1. hexagonal WMoTe$_{4}$ (P$\bar{6}$m2, No. 187): rev-vdW-DF2 cell volume 152.2 Å³, number of formula units Z 1
2. triclinic Ni$_{2}$Sc$_{2}$Te$_{5}$ (P$\bar{1}$, No. 2): r2SCAN+rVV10 cell volume 938.2 Å³, number of formula units Z 4
3. rhombohedral Mg$_{2}$AsCl (R3m, No. 160): PBE cell volume (hexagonal axes) 329.5 Å³, number of formula units Z 3
4. trigonal NaTa$_{2}$N$_{3}$ (P$\bar{3}$m1, No. 164): r2SCAN cell volume (Z = 1) 68.88 Å³
5. cubic TiPtCoAl (F$\bar{4}$3m, No. 216): PET-OMat-S (machine-learned potential) (remark: not the ground state) cell volume (Z = 4) 226.2 Å³, volume per atom 14.14 Å³
6. ZnSnN2 (P-6m2): r2SCAN+D3(BJ) cell volume 58.19 Å³, number of formula units Z 1
7. MnP-type iridium monosilicide: revTPSS cell volume (Z = 4) 110.9 Å³
8. monoclinic Ta$_{2}$W$_{3}$CrC$_{6}$ (Cm, No. 8): r2SCAN cell volume 250.7 Å³, number of formula units Z 2
9. monoclinic Fr$_{6}$H$_{2}$BrCl$_{3}$ (Cm, No. 8): HSE06 cell volume (Z = 2) 1053 Å³
10. tetragonal Eu$_{2}$SiO$_{3}$Cl$_{2}$ (I4/m, No. 87): r2SCAN cell volume (64 atoms) 1180 Å³
11. Li2ZnCl4 (P-42m): PET-OMAD-S+D3(BJ) (machine-learned potential) cell volume (Z = 1) 146.7 Å³
12. cubic Cd$_{4}$Se$_{3}$S (P$\bar{4}$3m, No. 215): PBE cell volume 230.8 Å³, number of formula units Z 1
13. Li2GeMoN4 (I-4): r2SCAN cell volume 189.3 Å³, number of formula units Z 2
14. ZrCuAs2 (P4/nmm): r2SCAN cell volume (Z = 2) 135.6 Å³
15. CuSbSn (F-43m): LDA cell volume 261.9 Å³, number of atoms in the cell 12
16. rock-salt potassium bromide (Fm$\bar{3}$m, No. 225): PBE cell volume 301.5 Å³, number of formula units Z 4